K$_{2}$PtS$_{2}$ [Immm] by PBEsol, on the structure from r²SCAN+rVV10, of the electrons alone => PBEsol refractive index 2.354, optical birefringence from the PBEsol functional 0.933
LiCuI$_{2}$ [I-42d] by PBEsol, on the structure from r²SCAN, of the electrons alone => PBEsol refractive index 2.121, optical birefringence from the PBEsol functional 0.036